Calculated properties

compound & symmetry & functional & remark & result \\
\hline
Zn$_{2}$MoO$_{7}$Te & P2$_{1}$ & DFT (r2SCAN) & - & 46 component of the elastic stiffness tensor in Voigt notation 3.6 GPa \\
InRh$_{5}$Sc$_{2}$B$_{2}$ & P4/mbm & DFT (r2SCAN) & - & 11 component of the elastic stiffness tensor in Voigt notation 314 GPa; 12 component of the elastic stiffness tensor in Voigt notation 132 GPa; 13 component of the elastic stiffness tensor in Voigt notation 147 GPa; 33 component of the elastic stiffness tensor in Voigt notation 319 GPa; 44 component of the elastic stiffness tensor in Voigt notation 100 GPa; 66 component of the elastic stiffness tensor in Voigt notation 101 GPa \\
Mn$_{3}$OF$_{8}$ & Cc & r2SCAN+U & - & 11 component of the elastic stiffness tensor in Voigt notation 72.4 GPa; 12 component of the elastic stiffness tensor in Voigt notation -6.9 GPa; 13 component of the elastic stiffness tensor in Voigt notation 32.3 GPa; 22 component of the elastic stiffness tensor in Voigt notation 78.6 GPa; 23 component of the elastic stiffness tensor in Voigt notation 41.8 GPa; 33 component of the elastic stiffness tensor in Voigt notation 122 GPa \\
CaMg2Au2In2 & R-3m & DFT (r2SCAN) & - & 11 component of the elastic stiffness tensor in Voigt notation 131 GPa; 12 component of the elastic stiffness tensor in Voigt notation 66.1 GPa; 13 component of the elastic stiffness tensor in Voigt notation 33.6 GPa; 33 component of the elastic stiffness tensor in Voigt notation 44.1 GPa; 44 component of the elastic stiffness tensor in Voigt notation 23.6 GPa; 14 component of the elastic stiffness tensor in Voigt notation -4.2 GPa \\
C12H9ClMnN8 & P-1 & r2SCAN+rVV10 & - & 24 component of the elastic stiffness tensor in Voigt notation 2.8 GPa; 25 component of the elastic stiffness tensor in Voigt notation 0.0 GPa; 26 component of the elastic stiffness tensor in Voigt notation 5.5 GPa; 34 component of the elastic stiffness tensor in Voigt notation 1.8 GPa; 35 component of the elastic stiffness tensor in Voigt notation -3.1 GPa; 36 component of the elastic stiffness tensor in Voigt notation 0.6 GPa \\
Fe6Ga5 & C2/m & DFT (r2SCAN) & - & 11 component of the elastic stiffness tensor in Voigt notation 250 GPa; 12 component of the elastic stiffness tensor in Voigt notation 98.0 GPa; 13 component of the elastic stiffness tensor in Voigt notation 81.3 GPa; 22 component of the elastic stiffness tensor in Voigt notation 199 GPa; 23 component of the elastic stiffness tensor in Voigt notation 99.6 GPa; 33 component of the elastic stiffness tensor in Voigt notation 211 GPa \\
MgCu$_{2}$O$_{4}$ & I4$_{1}$/a & DFT (r2SCAN) & - & 11 component of the elastic stiffness tensor in Voigt notation 248 GPa; 12 component of the elastic stiffness tensor in Voigt notation 74.6 GPa; 13 component of the elastic stiffness tensor in Voigt notation 92.4 GPa; 33 component of the elastic stiffness tensor in Voigt notation 294 GPa; 44 component of the elastic stiffness tensor in Voigt notation 71.0 GPa; 66 component of the elastic stiffness tensor in Voigt notation 51.3 GPa \\
Na$_{2}$HPO$_{3}$ & P2$_{1}$/c & DFT (r2SCAN) & - & 46 component of the elastic stiffness tensor in Voigt notation -3.5 GPa \\
WMoPd4 & P4/mmm & DFT (r2SCAN) & - & 11 component of the elastic stiffness tensor in Voigt notation 407 GPa; 12 component of the elastic stiffness tensor in Voigt notation 106 GPa; 13 component of the elastic stiffness tensor in Voigt notation 163 GPa; 33 component of the elastic stiffness tensor in Voigt notation 325 GPa; 44 component of the elastic stiffness tensor in Voigt notation 111 GPa; 66 component of the elastic stiffness tensor in Voigt notation 47.6 GPa \\
Tl$_{3}$BS$_{3}$ & P2$_{1}$/m & DFT (r2SCAN) & - & 11 component of the elastic stiffness tensor in Voigt notation 19.6 GPa; 12 component of the elastic stiffness tensor in Voigt notation 10.9 GPa; 13 component of the elastic stiffness tensor in Voigt notation 12.5 GPa; 22 component of the elastic stiffness tensor in Voigt notation 35.1 GPa; 23 component of the elastic stiffness tensor in Voigt notation 12.2 GPa; 33 component of the elastic stiffness tensor in Voigt notation 34.5 GPa \\
Ga$_{3}$Ir$_{4}$Y$_{2}$Ge & P$\bar{4}$m2 & DFT (r2SCAN) & - & 11 component of the elastic stiffness tensor in Voigt notation 206 GPa; 12 component of the elastic stiffness tensor in Voigt notation 129 GPa; 13 component of the elastic stiffness tensor in Voigt notation 138 GPa; 33 component of the elastic stiffness tensor in Voigt notation 208 GPa; 44 component of the elastic stiffness tensor in Voigt notation 27.3 GPa; 66 component of the elastic stiffness tensor in Voigt notation 37.8 GPa \\
Gd2W3O12 & C2/c & DFT (r2SCAN) & - & 46 component of the elastic stiffness tensor in Voigt notation -3.2 GPa \\
C4H9NO4S & Pc & r2SCAN+rVV10 & - & 46 component of the elastic stiffness tensor in Voigt notation 4.0 GPa \\
NiTeO$_{4}$ & P2/m & r2SCAN+U+rVV10 & - & 11 component of the elastic stiffness tensor in Voigt notation 52.1 GPa; 12 component of the elastic stiffness tensor in Voigt notation 36.6 GPa; 13 component of the elastic stiffness tensor in Voigt notation 37.7 GPa; 22 component of the elastic stiffness tensor in Voigt notation 350 GPa; 23 component of the elastic stiffness tensor in Voigt notation 69.3 GPa; 33 component of the elastic stiffness tensor in Voigt notation 217 GPa \\
NbVWMo2 & P21/m & DFT (r2SCAN) & - & 11 component of the elastic stiffness tensor in Voigt notation 383 GPa; 12 component of the elastic stiffness tensor in Voigt notation 170 GPa; 13 component of the elastic stiffness tensor in Voigt notation 182 GPa; 22 component of the elastic stiffness tensor in Voigt notation 359 GPa; 23 component of the elastic stiffness tensor in Voigt notation 208 GPa; 33 component of the elastic stiffness tensor in Voigt notation 351 GPa \\
SrGeN$_{2}$ & C2/c & DFT (r2SCAN) & - & 46 component of the elastic stiffness tensor in Voigt notation -0.2 GPa \\
UPaRb$_{2}$S$_{6}$ & Fm$\bar{3}$m & r2SCAN+rVV10 & - & 11 component of the elastic stiffness tensor in Voigt notation 160 GPa; 12 component of the elastic stiffness tensor in Voigt notation 22.8 GPa; 44 component of the elastic stiffness tensor in Voigt notation 20.9 GPa \\
VCr3Mn2 & Cm & DFT (r2SCAN) & - & 44 component of the elastic stiffness tensor in Voigt notation 64.0 GPa; 55 component of the elastic stiffness tensor in Voigt notation 89.9 GPa; 66 component of the elastic stiffness tensor in Voigt notation 90.8 GPa; 15 component of the elastic stiffness tensor in Voigt notation 1.3 GPa; 25 component of the elastic stiffness tensor in Voigt notation 0.1 GPa; 35 component of the elastic stiffness tensor in Voigt notation 0.3 GPa \\
Cu3Si2 & R-3m & DFT (r2SCAN) & - & 11 component of the elastic stiffness tensor in Voigt notation 183 GPa; 12 component of the elastic stiffness tensor in Voigt notation 117 GPa; 13 component of the elastic stiffness tensor in Voigt notation 95.0 GPa; 33 component of the elastic stiffness tensor in Voigt notation 313 GPa; 44 component of the elastic stiffness tensor in Voigt notation 66.0 GPa; 14 component of the elastic stiffness tensor in Voigt notation 1.6 GPa \\
SnIn$_{3}$ & P4/mmm & DFT (r2SCAN) & elastically unstable & 11 component of the elastic stiffness tensor in Voigt notation 40.5 GPa; 12 component of the elastic stiffness tensor in Voigt notation 51.9 GPa; 13 component of the elastic stiffness tensor in Voigt notation 42.2 GPa; 33 component of the elastic stiffness tensor in Voigt notation 48.5 GPa; 44 component of the elastic stiffness tensor in Voigt notation 10.7 GPa; 66 component of the elastic stiffness tensor in Voigt notation 3.2 GPa \\
Rh4PdPt3 & C2/m & DFT (r2SCAN) & - & 44 component of the elastic stiffness tensor in Voigt notation 119 GPa; 55 component of the elastic stiffness tensor in Voigt notation 97.0 GPa; 66 component of the elastic stiffness tensor in Voigt notation 131 GPa; 15 component of the elastic stiffness tensor in Voigt notation -38.9 GPa; 35 component of the elastic stiffness tensor in Voigt notation 20.9 GPa \\
RhPd5Pt4 & C2/m & DFT (r2SCAN) & - & 44 component of the elastic stiffness tensor in Voigt notation 88.5 GPa; 55 component of the elastic stiffness tensor in Voigt notation 85.8 GPa; 66 component of the elastic stiffness tensor in Voigt notation 49.8 GPa; 15 component of the elastic stiffness tensor in Voigt notation -8.9 GPa; 25 component of the elastic stiffness tensor in Voigt notation -12.2 GPa; 35 component of the elastic stiffness tensor in Voigt notation 19.8 GPa \\
In$_{6}$NbTi$_{5}$ & Immm & DFT (r2SCAN) & - & 11 component of the elastic stiffness tensor in Voigt notation 150 GPa; 12 component of the elastic stiffness tensor in Voigt notation 70.4 GPa; 13 component of the elastic stiffness tensor in Voigt notation 87.0 GPa; 22 component of the elastic stiffness tensor in Voigt notation 150 GPa; 23 component of the elastic stiffness tensor in Voigt notation 68.5 GPa; 33 component of the elastic stiffness tensor in Voigt notation 152 GPa \\
Ni$_{3}$Co$_{3}$Nb$_{2}$ & Pmmm & DFT (r2SCAN) & - & 44 component of the elastic stiffness tensor in Voigt notation 149 GPa; 55 component of the elastic stiffness tensor in Voigt notation 147 GPa; 66 component of the elastic stiffness tensor in Voigt notation 135 GPa \\